Simulation summary

In2GeSb2 [C2/m] was studied in r²SCAN+rVV10, where its total spin moment equals 0.00 μB per formula unit.

B1 Os1 W1 [Pnma, No. 62] was studied in PBE, where its net magnetic moment equals 0.00 μB per formula unit.

β-U$_2$N$_3$ was studied in PBEsol, where its magnetic moment equals 2.99 μB/formula unit.

S1 Te1 V1 [P$\bar{6}$m2, No. 187] was studied in r²SCAN+rVV10 (remark: another spin order may be lower), where its magnetic moment equals 1.14 μB per formula unit.

Within r²SCAN, B2 LaZn is found to have a magnetic moment per formula unit of 0.00 μB.

I1 S1 V1 [P2$_1$/m, No. 11] was studied in r²SCAN+rVV10 (remark: the magnetic order is undecided), where its total magnetic moment per formula unit equals 2.00 μ_B.

Fe1 Mo1 O3 [P$\bar{1}$, No. 2] was studied in r²SCAN+U (remark: the magnetic order is undecided), where its magnetic moment equals 0.00 μB/formula unit.

Ca1 Ge2 Mn2 [I4/mmm, No. 139] was studied in LDA (remark: other calculations of this phase find no net moment), where its net magnetic moment equals 4.40 μB per formula unit.